Computed values

PBEsol predicts that Ba5Se4Te in I4/m has a unit cell volume of 729.5 Å³ and a number of atoms in the cell of 20. MACE-MPA-0 (machine-learned potential) predicts that LuFe₂O₄ in C2/m, no. 12 has a conventional cell volume of 182.8 Å³, a number of formula units Z of 2 and a volume per atom of 13.05 Å³. r2SCAN predicts that Ti2Ni4SnGa in P4/mmm has a cell volume (8 atoms) of 107.5 Å³. LDA predicts that Al3InSe4 in Cm has a cell volume of 405.1 Å³, a number of atoms in the cell of 16 and a volume per atom of 25.32 Å³. r2SCAN+U+rVV10 predicts that Ag2MnBr5 in Cm has a unit cell volume (16 atoms) of 447.2 Å³. MS-PBEl predicts that LiZrCu₄ in F4̄3m, no. 216 has a volume of the conventional unit cell of 330.8 Å³, a number of atoms in the cell of 24 and a volume per atom of 13.78 Å³. LDA gives KRh₂P₂ in I4/mmm, no. 139 a unit cell volume of 187.3 Å³, a number of atoms in the cell of 10 and a volume per atom of 18.73 Å³. PBE gives ZrTi₃N₄ in C2/m, no. 12 a unit cell volume of 164.3 Å³ and a number of formula units Z of 2.